Simulation summary

Mg4Al (I4/m) by r2SCAN meta-GGA => conventional cell volume 211.0 Å³, number of atoms in the cell 10, volume per atom 21.10 Å³
hexagonal FeGe (P6/mmm) by optB88-vdW => conventional cell volume (6 atoms) 87.36 Å³